Q: What does r2SCAN+rVV10 give for ZnNiTe in R3m?
A: The states at the Fermi level per eV per atom of its element (Zn 3d) is 0.019, the states at the Fermi level per eV per atom of its element (Ni 3d) is 0.72, the states at the Fermi level per eV per atom of its element (Te 5s) is 0.007 and the states at the Fermi level per eV per atom of its element (Te 5p) is 0.74.

Q: What does HSE06 give for Al2S3 in Cmc21?
A: The magnetic moment is 0.0 μB/atom.

Q: What does r2SCAN give for ordered Hg0.25Zn0.75S in Pmn2_1?
A: The shear modulus is 29 GPa and the Young's modulus is 76 GPa.

Q: What does r2SCAN give for Cu2ZnAsS4 in I-42m?
A: The theoretical band gap is 0.0 eV.

Q: What does r2SCAN+rVV10 and r2SCAN give for Rb2AgI3 in Pnma?
A: The electron Frohlich coupling is 2.22, the electron polaron binding is 30 meV, the electron polaron mass is 0.50 m_e, the hole Frohlich coupling is 7.72 and the mean longitudinal polar phonon is 13 meV.

Task: estimate the r2SCAN result for Sc4Ni2Ru in R-3m.
Answer: formation energy -0.4 eV/atom

Q: What does r2SCAN give for Hf3Pd4P3 in Pnma?
A: The interband ε2 (0.5 eV) is 36, the interband ε2 (0.75 eV) is 29, the interband ε2 (1 eV) is 25, the interband ε2 (1.25 eV) is 26, the interband ε2 (1.5 eV) is 20 and the interband ε2 (2 eV) is 22.

Task: estimate the HSE06 result for lanthanum selenate in R-3c.
Answer: theoretical least direct gap 6.52 eV and theoretical band gap with spin-orbit coupling 6.51 eV

Task: estimate the r2SCAN result for Th7Ni3 in P6_3mc.
Answer: states at the Fermi level per eV per atom of its element (Th 6d) 0.90, states at the Fermi level per eV per atom of its element (Th 5f) 0.32 and states at the Fermi level per eV per atom of its element (Ni 3d) 0.28

Q: What does optPBE-vdW give for Se on the As site (SeAs) in BaGe2As2 in P4_2mc (substitution level 1/16) (remark: doubtful: it includes the strain energy of another functional's geometry)?
A: The substitution energy is -0.3 eV.

Q: What does HSE06 give for F on O's site next to a vacancy of In in bixbyite In2O3 in Ia-3 (remark: the host may rearrange around F_O–v_In(+1))?
A: The transition level above valence band (+1/-2) is 1.81 eV and the transition level below conduction band (+1/-2) is 0.80 eV.

Task: estimate the HSE06 result for Be on the Al site (BeAl) in 2H-aluminum nitride (remark: further charges may be stable).
Answer: zero phonon line (electron capture at charge 0) 4.58 eV, relaxation energy (electron capture at charge 0) 1.20 eV, mean phonon energy (electron capture at charge 0) 62 meV, lower bound on the Huang Rhys factor (electron capture at charge 0) 19.2, classical barrier to nonradiative capture (electron capture at charge 0) 2.38 eV and emission peak if radiative (electron capture at charge 0) 3.38 eV

Task: estimate the r2SCAN+rVV10 result for a self-localized hole in Ca6Bi2AsP in P2_1/c (remark: no self-trapped carrier was found).
Answer: trapping energy 0.00 eV

Task: estimate the r2SCAN result for CeBe13 in Fm-3c.
Answer: absorption of a small sphere in water (400 to 700 nm) 14 μm²/μm³ and absorption of a small sphere in water (700 to 1350 nm) 7.2 μm²/μm³

Task: estimate the r2SCAN+rVV10 result for the molybdenum diphosphide (010)/zinc oxide (10-10) interface (remark: this method failed a lab check: work of separation).
Answer: work of separation 1.46 J/m²

Task: estimate the HSE06 result for TlAsO3 in P-31c.
Answer: theoretical least direct gap 3.48 eV, theoretical band gap with spin-orbit coupling 2.82 eV and theoretical least direct gap with spin-orbit coupling 3.32 eV